First-principles data

[PBEsol+DMFT] ZrCrAlC(11-20) slab (No. 187), 4.6-Å-thick slab: Sommerfeld coefficient γ = 4.416 mJ/(mol K²)
[PBEsol+DMFT] RhCoZnAl(110) slab (No. 216), 6.2-Å-thick slab: Sommerfeld coefficient γ = 35.180 mJ/(mol K²)
[PBEsol+DMFT] Ta2MoOs (Fm-3m): Sommerfeld coefficient γ = 3.296 mJ/(mol K²)
[PBEsol+DMFT] Sc4IrNi2Zn (R-3m), -0.5% uniaxial strain along [1-100]: Sommerfeld coefficient γ = 14.048 mJ/(mol K²)